DFT results

| compound | space group | functional | result |
|---|---|---|---|
| Sr3TaN3 | Cmcm, orthorhombic | HSE06 | unit cell volume 562.6 Å³; number of formula units Z 4 |
| Rh3CuIn2 | P4/mmm | r²SCAN | unit cell volume (6 atoms) 91.14 Å³ |
| BaPt2 | P6/mmm | r²SCAN+rVV10 | unit cell volume 76.20 Å³; number of formula units Z 1; volume per atom 25.40 Å³ |
| Cu2BaNb2O7 | I4/mmm, tetragonal | LDA | unit cell volume (Z = 2) 297.0 Å³ |